Simulation summary

| crystal | symmetry | system | theory | remark | result | expt. |
|---|---|---|---|---|---|---|
| RbPt₂Te₃ | R-3m | - | r2SCAN+rVV10 | - | mean Bader basin volume (Rb) 28.6 Å³; mean Bader basin volume (Pt) 24.1 Å³; mean Bader basin volume (Te) 35.7 Å³ | - |
| hexagonal perovskite caesium copper trichloride | P6₁22 | - | r2SCAN+rVV10 | - | bulk over shear modulus 1.82; longitudinal sound speed 2.97 km/s; transverse sound speed 1.67 km/s; mean sound speed 1.86 km/s; Debye temperature 186 K; minimum lattice thermal conductivity 0.40 W/(m K) | CsCuCl3 (hexagonal perovskite, high-temperature phase, P63/mmc): transverse speed of sound = 440 m/s (434 K, soft c44 mode, long-wavelength limit, just above Jahn-Teller transition, approximate, inelastic neutron scattering) |
| layered hexagonal MgMoN₂ | - | under biaxial strain of -3% in the (10-10) plane | DFT (PBEsol) | - | calculated band gap 0.65 eV | - |
| non-crystalline 51Nb₂O₅-49Ta₂O₅ (mol%) | - | - | r2SCAN with HSE06's shift | a learned potential made the glass | calculated Tauc gap 4.235 eV; refractive index at 633 nm 2.153 | - |
| PdNiSn₄ | P4/mmm | - | AM05 | - | density of states within about 0.4 eV of the Fermi level 0.399 states/eV per atom | - |
| Sc₂Pd₂In | Immm | - | DFT (r2SCAN) | - | reflectance (450 nm) 42 %; reflectance (550 nm) 45 %; reflectance (633 nm) 50 %; reflectance (650 nm) 51 % | - |
| LiBeP | P4/nmm | Al on Be's site, in the growth that favours it most | r2SCAN with HSE06 band edges | - | formation energy with Fermi level in mid gap 0.96 eV | - |
| La₂Ni₉In | Cmmm | - | DFT (r2SCAN) | - | net moment 0.15 μB/atom | - |
| KFeSe₂ | C2/c | under biaxial strain of -0.75% in the (001) plane | DFT (PBEsol) | - | largest spin moment on one atom 2.683 μB; energy relative to the unstrained cell 0.434 meV/atom; mean in-plane stress, positive in tension -0.302 GPa | unstrained KFeSe2 (C2/c): ordered moment = 3 μB (for Fe, moment perpendicular to chain) |
| YNiAgZn | R3m | - | DFT (r2SCAN) | - | lowest optical phonon at the zone centre (negative if imaginary) 95.41 cm⁻¹ | - |
| V₆CrFe₂ | P-3m1 | - | DFT (r2SCAN) | - | width of hyperbolic range 0.00 eV; mean interband ε2 from 800 to 2500 nm 59 | - |
| Sr₂FePt₄Ge₃ | P-4m2 | - | DFT (r2SCAN) | - | sizes of spin moments (with spin-orbit coupling, Fe) 3.24 μB | - |
| ZnSn(Sb₀.₇₅P₀.₂₅)₂ | I-42d | random substitutional alloy | hybrid DFT (HSE06) | - | calculated band gap with spin-orbit coupling 0.39 eV; calculated gap bowing 1.84 eV; bowing with spin-orbit coupling 1.71 eV | - |
| Th₂N₂Te | I4/mmm | (001) surface, outermost layer a half-occupied layer of Te, subsurface Th, from the bulk band edges | DFT (r2SCAN) | - | surface ionization energy 5.95 eV | - |
| ZrO₂ (zirconium(IV) oxide) | Pca2₁ | Mo on the Zr site (Mo(Zr)) | hybrid DFT (HSE06) | - | transition level above valence band (-1/-2) 5.09 eV; transition level below conduction band (-1/-2) 0.42 eV; transition level above valence band (-2/-3) 5.22 eV; transition level below conduction band (-2/-3) 0.29 eV; transition level above valence band (-3/-4) 5.24 eV; transition level below conduction band (-3/-4) 0.26 eV | - |
| KNaCdTe₂ | I-4m2 | - | r2SCAN+rVV10 shifted to the HSE06 gap | - | calculated onset above band gap 0.08 eV; onset of direct absorption at 10 per μm 2.81 eV; direct absorption at 589 nm 2.1 per μm; efficiency of an ideal solar cell 0.5 μm thick by direct absorption 23.8 % | - |
| Sr₂CoO₂Cl₂ | I4/mmm | - | r2SCAN+U | - | calculated least direct gap 2.98 eV | - |
| AgGaS₂(110)/MgGeP₂(110) interface | - | - | r2SCAN+rVV10 with HSE06 band edges | not checked against measurements | valence offset (film less substrate) -0.40 eV; conduction offset (film less substrate) -0.21 eV | - |
| SrAlIO₆ | P-31c | - | hybrid DFT (HSE06) | - | calculated least direct gap 5.06 eV; calculated band gap with spin-orbit coupling 4.98 eV; calculated least direct gap with spin-orbit coupling 5.06 eV | - |
| Sc₃Ir₄Zn | P4/mmm | - | DFT (r2SCAN) | - | unscreened plasma energy of free electrons 5.26 eV; least unscreened plasma energy over polarisations 5.06 eV; lowest plasmon 13.40 eV; plasmonic quality −ε1/ε2 at 633 nm 0.41; sunlight absorbed by an opaque piece 41 %; daylight through a 10 nm film 34 % | - |
| CdZnMnTe₃ | Imm2 | - | r2SCAN+rVV10 | - | electrons per atom (filled shells, Cd 4d) 10; band centre from the valence band top (filled shells, Cd 4d) -8.25 eV; electrons per atom (filled shells, Zn 3d) 10; band centre from the valence band top (filled shells, Zn 3d) -6.69 eV; electrons per atom (filled shells, Mn 3d) 5.4; band centre from the valence band top (filled shells, Mn 3d) -2.81 eV | - |
| CaYAuTe2Se | Cmcm | - | r2SCAN+rVV10 | - | energy above hull 104 meV/atom; cohesive energy 4.41 eV/atom; density 6.80 g/cm³; formation energy with spin-orbit coupling -1.387 eV/atom | - |
| CrRu2Ir | P4/mmm | - | DFT (r2SCAN) | - | quadrupole coupling size (Ru) 26.1 MHz; highest NQR line (Ru) 6.96 MHz | - |
| ZnPtF₆ | R-3 | In on the Zn site (In(Zn)), at the defect's most favorable μ limit | r2SCAN with HSE06 band edges | further charges may be stable | formation energy with Fermi level in mid gap 0.33 eV | - |
| CaMnCoGe₂ | I-4m2 | - | DFT (r2SCAN) | - | unscreened plasma energy of free electrons 2.88 eV; lowest plasmon 15.81 eV; sunlight absorbed by an opaque piece 53 %; daylight through a 10 nm film 27 %; width of hyperbolic range 0.00 eV; mean interband ε2 from 800 to 2500 nm 18 | - |
| Ta₂CuAu | Pmm2 | - | DFT (r2SCAN) | - | absorption of a small sphere in water (400 to 700 nm) 10 μm²/μm³; absorption of a small sphere in water (700 to 1350 nm) 4.5 μm²/μm³ | - |
| Ni(111) grown on Ag₂BaS₂(0001) | - | - | r2SCAN+rVV10 | - | shortest distance across 2.63 Å; interface dipole 0.619 eV | - |
| SrSiO₃(10-1) with a NdGa₂(0001) overlayer | - | - | r2SCAN+rVV10 with HSE06 band edges | this method failed a lab check: a barrier's change between two metals on one substrate; 4f levels left out | electron barrier 1.01 eV; hole barrier 5.45 eV | - |
| Ni₆IrZn₃ | P2₁/m | - | DFT (r2SCAN) | - | states at Fermi level with spin-orbit coupling 0.76 per eV per atom; cohesive energy with spin-orbit coupling 3.96 eV/atom | - |
| KPbTaSe₄ | P2₁/m | - | r2SCAN+rVV10 | - | volume 30.8 Å³/atom | - |
| CaPd₂P | Pnma | - | DFT (r2SCAN) | - | unscreened plasma energy of free electrons 2.47 eV; least unscreened plasma energy over polarisations 1.74 eV; lowest plasmon 13.57 eV; sunlight absorbed by an opaque piece 55 %; daylight through a 10 nm film 34 %; width of hyperbolic range 0.00 eV | - |
| ScZrRu₂ | Fm-3m | - | DFT (r2SCAN) | - | bulk modulus 177 GPa | - |